First-principles data

Task: estimate the hybrid DFT (HSE06) result for C2H9B3Cl2N4 (space group P-1).
Answer: calculated lowest direct bandgap 5.50 eV and calculated Eg (with SOC) 5.42 eV

Q: What does DFT (r2SCAN) give for Ti4CoC2 (space group Cmcm) (remark: metallic, and in good metals electrons carry most of the heat)?
A: The B/G is 1.61, the longitudinal sound velocity is 8.14 km s⁻¹, the transverse sound velocity is 4.75 km s⁻¹, the average sound velocity is 5.26 km s⁻¹, the Debye temperature TD is 680 K and the minimum phonon thermal conductivity is 1.8 W/m·K.

Q: What does DFT (r2SCAN) give for YbGa6 (space group P4/nbm)?
A: The Yb 5d projected DOS at the Fermi level (states/eV per Yb atom) is 0.48, the Yb 4f projected DOS at the Fermi level (states/eV per Yb atom) is 0.58, the Ga 4s projected DOS at the Fermi level (states/eV per Ga atom) is 0.028 and the Ga 4p projected DOS at the Fermi level (states/eV per Ga atom) is 0.16.

Q: What does DFT (r2SCAN) give for Fe6ZnSi (space group P4/mmm) (remark: doubtful: it relaxed to a cell whose proportions differ from the given one's by over 8%)?
A: The magnetization M is 1.85 μB/atom.

Task: estimate the DFT (r2SCAN) result for AlSnF7 (space group Cmcm).
Answer: mass of F2 liberated in step 1 per unit mass of starting material 6.8 %

Q: What does DFT (r2SCAN) give for Mg3BN3 (space group P4/mmm)?
A: The bulk elastic modulus is 124 GPa.

Q: What does r2SCAN+rVV10 give for Cs2TiI2Br4 (space group I4/mmm)?
A: The n(Br 4p) per atom summed over filled states is 5.5 and the occupied Br 4p band centre relative to the VBM is -2.06 eV.

Task: estimate the vdW-DF2 result for BiAsTe (space group Pnma).
Answer: VRH shear modulus G 10.32 GPa, polycrystalline Young's modulus (Hill) 25.54 GPa, Poisson's ratio (Voigt–Reuss–Hill average) 0.238, longitudinal acoustic velocity (polycrystalline average) 2.201 km s⁻¹ and transverse elastic wave velocity in the polycrystal 1.291 km s⁻¹